Simulation summary

crystal, symmetry, theory, cell volume V (hexagonal axes) [Å³], number of atoms in the cell
Mn2Cu3Ga, R-3m, DFT-r2SCAN, 239.0, 18